Calculated properties

At the r²SCAN+U level, RbFeP3O9 (space group P1) shows an energy above the convex hull of 0.0 meV/atom and a D_calc of 2.81 g/cm3.

At the DFT-r2SCAN level, La2AcTaNb2O12 (space group Cc) shows a D_calc of 7.07 g/cm3, an energy relative to competing phases of 23 meV/atom and an E_coh of 7.12 eV per atom.